First-principles data

Task: estimate the time-dependent r2SCAN result for monoclinic Cu₂HgSiTe₃S (Cm, no. 8).
Answer: main EELS peak energy (TDDFT) 16.2 eV